First-principles data

## Sn2Pt2S6TeSe [Cm, no. 8]
evGW@r²SCAN results
theoretical band gap: 1.63 eV

## pyroxene-type iron metagermanate(001) surface, 10.0-Å-thick slab
HSE12 results
theoretical band gap: 2.42 eV